DFT results

[r²SCAN] SnSi3 (P3m1): conventional cell volume = 187.6 Å³, number of atoms in the cell = 8